DFT results

Au<sub>2</sub>CdGeS<sub>3</sub>Se [Cm]
functional: optPBE-vdW
unit cell volume (16 atoms): 396.9 Å³

Al<sub>4</sub>CrO<sub>5</sub>(OH)<sub>5</sub> [P2<sub>1</sub>/m]
functional: r²SCAN+rVV10
volume of the conventional unit cell: 317.6 Å³
number of atoms in the cell: 40

Cs<sub>2</sub>I<sub>3</sub> [P4/mmm]
functional: r²SCAN+rVV10
conventional cell volume (10 atoms): 496.2 Å³

MgZnO2 [P3m1]
functional: PBEsol
unit cell volume: 47.43 Å³
number of formula units Z: 1
volume per atom: 11.86 Å³

Ga4SnS4 [I-4]
functional: r²SCAN+rVV10
volume of the unit cell (18 atoms): 421.7 Å³

AgBiO<sub>2</sub> [P4mm]
functional: r2SCAN
unit cell volume: 62.19 Å³
number of formula units Z: 1

Cr<sub>2</sub>CoGe [F-43m]
functional: SevenNet-0 (machine-learned potential)
cell volume V: 192.2 Å³
number of atoms in the cell: 16

AgSn<sub>4</sub> [Ccce]
functional: PBEsol
cell volume V: 499.1 Å³
number of atoms in the cell: 20